Computed values

Within DFT (r2SCAN), the Ho-Ru-Ga compound HoRuGa$_{3}$ (Pm$\bar{3}$m) (remark: 4f moments left out) is found to have a net magnetic moment of 0.00 μB per formula unit.

Lu$_{4}$SiAsSe$_{2}$ (P2/m) was studied in DFT (r2SCAN), where its total magnetic moment per formula unit equals 0.00 μB.

Mg11Hg4SiTe16 (I-42m) was studied in HSEsol, where its magnetic moment equals 0.00 μB/formula unit.

Ba$_{3}$Mg$_{4}$Si$_{4}$ (barium magnesium silicide) (Immm) was studied in DFT (r2SCAN), where its net moment m per formula unit equals 0.00 μB.

Within r2SCAN+rVV10, ZrNb2WO4(AsO4)4 (I4) is found to have a magnetic moment per formula unit of 0.00 μB.

Within DFT (r2SCAN), CrIrO$_{4}$ (chromium iridium oxide) (I4$_{1}$md) (remark: the magnetic order is undecided) is found to have a total magnetic moment per formula unit of 1.12 μB.

the Fe-Co-Be compound FeCo$_{2}$Be (Fm$\bar{3}$m) was studied in OFR2, where its magnetic moment equals 4.47 μB/formula unit.

Within DFT (r2SCAN), the Re-Fe-Al-Ga compound Re$_{6}$Fe$_{6}$Al$_{3}$Ga (Fmm2) (remark: another spin order may be lower) is found to have a total magnetic moment of 15.88 μB per formula unit.

Within r2SCAN+U+rVV10, FeSeCl7 (P1) is found to have a net moment of 0.00 μB/formula unit.

CsSbCl$_{4}$ (P$\bar{1}$) was studied in vdW-DF3-opt2, where its magnetic moment per formula unit equals 0.00 μB.

Within r2SCAN+rVV10, CaCuAs (P63/mmc) is found to have a magnetic moment per formula unit of 0.00 μB.

Zr3N4 (P21/m) was studied in DFT (PBE), where its magnetic moment equals 0.00 μB per formula unit.